Simulation summary

Formula; Theory; Remark; Valence offset (film less substrate) [eV]; Conduction offset (film less substrate) [eV]; lab value
film of AlAs(111)A on GaAs(111)B, fit 3; hybrid DFT (HSE06); not checked against measurements; -0.57; 0.07; the interface of GaAs with AlAs: valence band offset 0.5 eV (in size, film, approximate value, MBE grown), conduction band offset 0.29 eV (AlAs's edge is the higher, 300 K)